## orthorhombic Y<sub>3</sub>Ge<sub>5</sub>(010) on a hexagonal MoP(0001) substrate
r²SCAN+rVV10 results
work of separation: 3.37 J/m²
shortest distance across: 2.54 Å
contact potential: -0.22 eV

## P63/mmc Hf(0001) on Cm AlGa3N4(010) [wurtzite (11-20)]
r²SCAN+rVV10 results
remark: this method failed a lab check: work of separation
work of separation: 3.15 J/m²

## Pm-3m Rb3AuO(110) on I-42d CuGaSe2(110)
r²SCAN+rVV10 results
work of separation: 0.388 J/m²
shortest distance across: 3.41 Å

## Ba(110)/B-terminated aluminium diboride-type YB<sub>2</sub>(0001)
r²SCAN+rVV10 results
work of separation: 2.92 J/m²
work of adhesion (at most twice the metal's surface energy): 0.80 J/m²
contact angle: 0 degrees
spacing: 2.23 Å

## Pm-3m BaMoO3(100) on Fm-3m NbN(100)
r²SCAN+rVV10 results
work of separation: 1.92 J/m²
shortest distance across: 2.12 Å
contact potential: -0.192 eV

## orthorhombic LaAsTe(100) on a trigonal ThCu<sub>2</sub>P<sub>2</sub>(0001) substrate
r²SCAN+rVV10 results
work of separation: 0.869 J/m²
shortest distance across: 2.77 Å
interface dipole: -1.98 eV

## hexagonal V<sub>2</sub>AlC(0001) on a B1 MgO(100) substrate
r²SCAN+rVV10 results
remark: this method failed a lab check: work of separation
work of separation: 0.929 J/m²

## cubic Ir(100) on a fcc Cu(110) substrate, fit 3
r²SCAN+rVV10 results
work of separation: 4.27 J/m²
shortest distance across: 2.41 Å
contact potential: 1.19 eV

## tetragonal CsAuCl<sub>3</sub>(001) on an α-B<sub>6</sub>O(01-12) substrate
r²SCAN+rVV10 results
work of separation: 0.45 J/m²
shortest distance across: 1.89 Å
interface dipole: -0.84 eV

## eulytine-type Bi<sub>4</sub>Ge<sub>3</sub>O<sub>12</sub>(100) on a monoclinic AlGa<sub>3</sub>N<sub>4</sub>(010) [wurtzite (11-20)] substrate
r²SCAN+rVV10 results
work of separation: 1.51 J/m²
shortest distance across: 1.79 Å

## palmierite-type Ba<sub>3</sub>P<sub>2</sub>O<sub>8</sub>(0001) on a SiO<sub>2</sub>(101) (P4<sub>1</sub>2<sub>1</sub>2) substrate
r²SCAN+rVV10 results
work of separation: 0.38 J/m²
shortest distance across: 2.58 Å
interface dipole: -2.55 eV

## trigonal Ta<sub>2</sub>C(10-10) on a cubic Ca<sub>3</sub>BiN(100) substrate
r²SCAN+rVV10 results
remark: this method failed a lab check: work of separation
work of separation: 2.81 J/m²

## polar orthorhombic ZrO<sub>2</sub>(110) on a 1:2 ordered perovskite Ba<sub>3</sub>MgNb<sub>2</sub>O<sub>9</sub>(11-20) substrate
r²SCAN+rVV10 results
work of separation: 1.89 J/m²
shortest distance across: 1.99 Å
interface dipole: -0.286 eV

## SnSe(010) (Cmcm) on an orthorhombic SrHfO<sub>3</sub>(010) substrate
r²SCAN+rVV10 results
work of separation: 0.96 J/m²
shortest distance across: 2.69 Å
interface dipole: 0.42 eV

## trigonal Sc<sub>2</sub>C(0001) on a hexagonal Sm(0001) substrate
r²SCAN+rVV10 results
work of separation: 2.30 J/m²
shortest distance across: 3.34 Å
contact potential: 1.06 eV

## tetragonal Ba<sub>2</sub>SnO<sub>4</sub>(001) on a cubic InP(100) substrate
r²SCAN+rVV10 results
work of separation: 0.94 J/m²
shortest distance across: 2.17 Å
interface dipole: -2.20 eV

## hexagonal InN(11-20) on a rhombohedral BaTiO<sub>3</sub>(11-20) substrate
r²SCAN+rVV10 results
work of separation: 1.30 J/m²
shortest distance across: 2.09 Å
interface dipole: 0.524 eV

## Fd-3m Si(100) on C2221 BaNb2O6(021)
r²SCAN+rVV10 results
work of separation: 1.37 J/m²
shortest distance across: 1.60 Å
interface dipole: 1.36 eV

## tetragonal ZrSiSe(001) on an orthorhombic SrCO<sub>3</sub>(101) substrate
r²SCAN+rVV10 results
remark: this method failed a lab check: work of separation
work of separation: 0.27 J/m²

## I4/mmm Ba2HfS4(001) on P2/c YTaO4(11-1)
r²SCAN+rVV10 results
work of separation: 0.61 J/m²
shortest distance across: 2.63 Å
interface dipole: -1.27 eV

## NaCl-type PaN(111) on a cubic Fe(111) substrate
r²SCAN+rVV10 results
work of separation: 4.50 J/m²
shortest distance across: 2.09 Å
contact potential: -0.57 eV

## tetragonal NbRu(101) on a cubic TaN(100) substrate
r²SCAN+rVV10 results
work of separation: 4.00 J/m²
shortest distance across: 2.17 Å
contact potential: 1.32 eV

## Im-3m Li(110) on I41/amd Mo2N(101)
r²SCAN+rVV10 results
work of separation: 2.67 J/m²
shortest distance across: 1.90 Å
contact potential: -0.688 eV

## P-AuBr(001) on a cubic CrN(100) substrate
r²SCAN+rVV10 results
work of separation: 0.44 J/m²
shortest distance across: 3.00 Å
interface dipole: 0.14 eV

## P63/mmc CrSb(10-10) on Fm-3m CrN(100)
r²SCAN+rVV10 results
remark: this method failed a lab check: work of separation
work of separation: 1.01 J/m²

## monoclinic La<sub>2</sub>SiO<sub>5</sub>(10-1) on a cubic SrZrO<sub>3</sub>(110) substrate
r²SCAN+rVV10 results
work of separation: 1.83 J/m²
shortest distance across: 2.11 Å
interface dipole: -0.24 eV

## Si(110) covered by Ag2BaSnSe4(100)
r²SCAN+rVV10 results
work of separation: 1.30 J/m²
shortest distance across: 2.27 Å

## Cr(110)/TiAl-terminated antiperovskite-type Ti<sub>3</sub>AlC(001)
r²SCAN+rVV10 results
work of separation: 3.33 J/m²
work of adhesion (at most twice the metal's surface energy): 3.33 J/m²
contact angle: 86.5 degrees
spacing: 2.26 Å

## D0a Cu<sub>3</sub>Al(100) on a cubic CaF<sub>2</sub>(111) substrate
r²SCAN+rVV10 results
remark: this method failed a lab check: work of separation
work of separation: 0.504 J/m²

## NaCl-type ThSe(100) on a cubic MgAg(100) substrate
r²SCAN+rVV10 results
work of separation: 1.27 J/m²
shortest distance across: 2.74 Å
contact potential: -1.54 eV

## cubic BaNbO<sub>3</sub>(100) on a cubic Fe(100) substrate
r²SCAN+rVV10 results
work of separation: 3.43 J/m²
shortest distance across: 1.96 Å
contact potential: -1.36 eV

## P63/mmc Ti2AlC(0001) on Cm AlGa3N4(010) [wurtzite (11-20)]
r²SCAN+rVV10 results
remark: this method failed a lab check: work of separation
work of separation: 3.72 J/m²